Computed values

We ran DFT-HSE06 on ilmenite-type cadmium metastannate and found that its unit cell volume (hexagonal axes) is 392.3 Å³ and its number of formula units Z is 6.
We ran DFT-r2SCAN on ZrTiGe<sub>2</sub>N<sub>5</sub> (P2/c, No. 13) and found that its unit-cell volume (Z = 4) is 418.3 Å³.